Computed values

formula, symmetry, theory, result
tau-MnAl, -, DFT (r2SCAN), unit-cell volume (2 atoms) 26.91 Å³; volume per atom 13.45 Å³
zinc-blende InP, -, DFT (PBE), unit-cell volume (8 atoms) 211.6 Å³
KBa3Hf2Nb2O12, P-4m2, DFT (r2SCAN), unit-cell volume (Z = 1) 279.0 Å³
HfZrTi2O8, I-4, SevenNet-0+D3(BJ) (machine-learned potential), unit-cell volume 256.2 Å³; number of formula units Z 2
Ag2CdPbSe2Te2, Fmm2, DFT (PBEsol), unit-cell volume 982.4 Å³; number of formula units Z 4
Rb3W2N5, I41, DFT (r2SCAN), unit-cell volume 1701 Å³; number of atoms in the cell 80
WMoO6, Pmm2, DFT (PBE), unit-cell volume 115.4 Å³; number of formula units Z 1; volume per atom 14.43 Å³
ScCuAg, I4mm, BEEF-vdW, unit-cell volume (Z = 2) 105.3 Å³